Calculations on a neutral Ga vacancy (site 1 of 3) in a sheet of InGa3Se4 (32-atom cell) with HISS yield an E_vac − E_CBM of 6.23 eV.